Simulation summary

## Co$_3$Ag$_2$Sn [C2/m, monoclinic]
BEEF-vdW results
remark: another spin order may be lower
total magnetic moment: 5.14 μB per formula unit

## PbSc2Te4 [Pnma]
r²SCAN+rVV10 results
total magnetic moment: 0.00 μB per formula unit

## Ba$_2$RhGe [R3m, rhombohedral]
DFT (r2SCAN) results
remark: the magnetic order is undecided
total magnetic moment: 0.61 μB per formula unit

## NiPt [R$\bar{3}$m, rhombohedral]
PW91 results
total magnetic moment: 1.00 μB per formula unit

## Ta$_3$Se$_7$ [Pmmn, orthorhombic]
r²SCAN+rVV10 results
total magnetic moment: 0.00 μB per formula unit

## CaThH$_4$ [P4/mmm, tetragonal]
DFT-PBEsol results
total magnetic moment: 0.00 μB per formula unit

## TiO$_2$(CO$_2$) [P$\bar{1}$, triclinic]
r²SCAN+rVV10 results
total magnetic moment: 0.00 μB per formula unit

## Eu3PdNiAg [P21/m]
PBE+U results
remark: another spin order may be lower
total magnetic moment: 21.43 μB per formula unit

## FeOCl [P2/c, monoclinic]
HSE03 results
total magnetic moment: 0.00 μB per formula unit

## Ti4V5MnFe14Si8 [F-43m]
DFT (r2SCAN) results
remark: the magnetic order is undecided
total magnetic moment: 2.30 μB per formula unit

## Rb$_4$BaSrAg$_2$ [P3m1, trigonal]
r²SCAN+rVV10 results
total magnetic moment: 0.00 μB per formula unit

## Pt$_{10}$Au$_3$Zn$_3$ [Pmma, orthorhombic]
DFT (r2SCAN) results
total magnetic moment: 0.00 μB per formula unit

## CsLaTe4 [P4/nbm]
r²SCAN+rVV10 results
total magnetic moment: 0.00 μB per formula unit

## Ga4SbAs2P [Pmn21]
r²SCAN+rVV10 results
total magnetic moment: 0.00 μB per formula unit

## Ni$_3$Zn [I4/mmm, tetragonal]
DFT (r2SCAN) results
total magnetic moment: 1.27 μB per formula unit

## Sc2Fe2Ga2C [C2/m]
DFT (r2SCAN) results
total magnetic moment: 0.00 μB per formula unit

## Ru$_2$FePd$_5$ [I4/mmm, tetragonal]
DFT (r2SCAN) results
remark: not the ground state
total magnetic moment: 7.13 μB per formula unit

## Ti$_4$O$_5$N$_2$ [P$\bar{1}$, triclinic]
DFT (r2SCAN) results
total magnetic moment: 0.00 μB per formula unit

## KNa$_2$CoF$_6$ [Fm$\bar{3}$m, cubic]
DFT-PBEsol results
remark: another spin order may be lower
total magnetic moment: 4.0 μB per formula unit

## perovskite KZnF$_3$
DFT (r2SCAN) results
total magnetic moment: 0.00 μB per formula unit

## LuPu$_2$O$_4$ [Fd$\bar{3}$m, cubic]
DFT (r2SCAN) results
total magnetic moment: 11.00 μB per formula unit

## EuOs$_2$P$_2$ [I4/mmm, tetragonal]
DFT (r2SCAN) results
total magnetic moment: 6.83 μB per formula unit

## Lu4Pt3Ge2 [P-62m]
DFT-PBE results
total magnetic moment: 0.00 μB per formula unit

## BaPbTi$_2$O$_6$ [I4mm, tetragonal]
DFT (r2SCAN) results
total magnetic moment: 0.00 μB per formula unit